With DFT-PBEsol, we obtain for Co1 Fe2 Pt2 Ru3 in Pmm2 (remark: another spin order may be lower) a total magnetic moment of 6.23 μB per formula unit.
Calculations on Pd3Ni3Cd2 in Pmmm with DFT (LDA) (remark: another spin order may be lower) yield a total magnetic moment of 1.72 μB per formula unit.
With r2SCAN+rVV10, we obtain for As2 Hf1 Ni1 in R-3m a total magnetic moment of 0.00 μB per formula unit.
With DFT-r2SCAN, we obtain for Ca1 Cu2 Si2 in I4/mmm a total magnetic moment of 0.00 μB per formula unit.